We ran r2SCAN on NbVGaC (P-6m2) and found that its unit cell volume is 105.4 Å³, its number of atoms in the cell is 8 and its volume per atom is 13.18 Å³.

We ran PBEsol on FePtAl2 (P4/mmm) and found that its unit cell volume (Z = 1) is 50.83 Å³.

When hcp metallic rhodium (P63/mmc) is calculated with PET-MAD-S 1.6 (machine-learned potential), the unit cell volume is 27.68 Å³ and the number of atoms in the cell is 2.

We ran r2SCAN on B6O (hexaboron monoxide) (R-3m) and found that its unit cell volume (hexagonal axes, 42 atoms) is 307.0 Å³ and its volume per atom is 7.310 Å³.